Formula & Symmetry & Theory & Result \\
\hline
MnBi2Na3Se6 & P-1, triclinic & r2SCAN+rVV10 & formation energy relative to the convex hull 33 meV/atom; crystal binding energy relative to isolated atoms 3.22 eV per atom; density ρ 5.67 g cm⁻³; formation energy E_f calculated with spin–orbit coupling (SOC) -0.825 eV per atom \\
Zn2RhSr2 & C2/m, monoclinic & DFT-r2SCAN & stiffness matrix element C11 49.7 GPa; stiffness matrix element C12 24.5 GPa; stiffness matrix element C13 24.2 GPa; stiffness matrix element C22 63.7 GPa; stiffness matrix element C23 38.4 GPa; stiffness matrix element C33 73.5 GPa \\
Cu6Na4O5 & P31c, trigonal & r2SCAN+U & rigidity modulus 16 GPa; E-modulus 42 GPa \\
K2Li2NpO4 & C2/m & r2SCAN shifted to the HSE06 gap & long-wavelength limit of the optical refractive index n∞ 1.76; optical permittivity ε_opt 3.11; n at 589 nm 1.79; Δn (long-wavelength limit) 0.082; birefringence at 589 nm 0.092; Abbe number (νd) 41 \\
GaAg2SbS4 & Pmn21, orthorhombic & r2SCAN shifted to the HSE06 gap & long-wavelength limit of the optical refractive index n∞ 2.72; optical permittivity ε_opt 7.41; n at 589 nm 3.07; Δn (long-wavelength limit) 0.545; birefringence at 589 nm 0.904; direct absorption edge (α = 1 μm⁻¹) 2.47 eV \\
Fd-3m Bi2Ru2O7(100)/Pm-3m Cu3Au(100) & - & r2SCAN+rVV10 & interface separation energy 1.66 J m-2; smallest cross-interface atomic separation 1.91 Å; Φ(Bi2Ru2O7) − Φ(Cu3Au) -0.230 eV \\
HfTi2Cr3Ge3 & Pnma & PBEsol+DMFT at 600 K with a fixed double counting, paramagnetic & paramagnetic DMFT band gap 0.0 eV; DMFT mass renormalization 1.92; DMFT electronic specific heat coefficient per formula unit 41.6 mJ/(mol K²); DMFT instantaneous local magnetic moment 2.42 μB; DMFT local moment m_loc on long timescales 1.18 μB \\
Ir5NbTi2 & Pbam, orthorhombic & DFT-r2SCAN & D(EF) 0.52 per eV per atom \\